First-principles data

Within r²SCAN+U+rVV10, MnH₂I₂ in C2/m, No. 12 is found to have a field gradient Vzz (Mn) of -0.084 ×10²¹ V/m², a field gradient's asymmetry (Mn) of 0.28, a quadrupole coupling size (Mn) of 0.669 MHz, a highest NQR line (Mn) of 0.198 MHz, a field gradient Vzz (H) of 3.25 ×10²¹ V/m² and a field gradient's asymmetry (H) of 0.00.
Within r2SCAN, LaIrCuGe₂ in I4̄m2, No. 119 is found to have a states at the Fermi level of 0.61 per eV per atom.
Within HSE06, BiNbO4 in Cmc21 is found to have a calculated band gap of 3.60 eV. Experimentally, BiNbO4 (phase not stated) has a band gap of 3.5 eV.
Within r²SCAN with HSE06 band edges, As vacancy in RuAsP in Pmn21 is found to have a unpaired electrons (charge +1) of 0.00, a unpaired electrons (charge 0) of 1 and a unpaired electrons (charge -1) of 0.00.
Within r2SCAN, Fe₃RhAl₄ in P4/mmm, No. 123 is found to have a hydrostatic bulk modulus of 128 GPa.
Within r2SCAN, the (110) surface of ZnO2 in Pa-3 (ending in O over Zn2O2) is found to have an outer atoms move out from slab middle (O) of 0.03 Å.
Within r2SCAN, LaZnSn in P6₃/mmc, No. 194 (remark: metallic, and in good metals electrons carry most of the heat) is found to have an electronic thermal conductivity by Wiedemann Franz at 300 K of 13 W/(m K), a bulk over shear modulus of 1.43, a longitudinal sound speed of 4.26 km/s, a transverse sound speed of 2.56 km/s, a mean sound speed of 2.83 km/s, a Debye temperature of 284 K and a minimum lattice thermal conductivity of 0.59 W/(m K).
Within HSE06, Cl substituting for O in Sr2OBr2 in Ibam (1 in 6) is found to have a calculated widest gap near the Fermi level of 4.591 eV and a calculated gap between filled and empty levels of 0.000 eV.
Ge₂NbO₆ in R3̄m, No. 166 was studied in r2SCAN (remark: the magnetic order is undecided), where its magnetic moment equals 0.05 μB per atom.
Within r2SCAN, B1 zirconium(III) nitride is found to have a least plasma energy over polarisations of 8.89 eV, a ratio of the second-greatest to the greatest of the three principal plasma energies of 1, a share of sunlight that a flat surface absorbs of 10 %, a transmittance of daylight through a film 10 nm thick of 68 %, a plasmonic quality −ε1/ε2 at 633 nm of 10.46 and a reflectance at 633 nm of 95 %.
WMo₄ in I4/m, No. 87 was studied in r2SCAN, where its permittivity at 633 nm (ε1) equals 3.9 and its permittivity at 633 nm (ε2) equals 31.
Within LDA, C₂₂H₁₈N₄O₆S₂ in P2₁/c, No. 14 (remark: doubtful) is found to have an electron effective mass of 4.85 electron masses.